DFT results

formula; space group; functional; conventional cell volume (Z = 2) [Å³]; volume per atom [Å³]
Cs2Ag2TiS4; C222; rVV10; 506.8; 28.16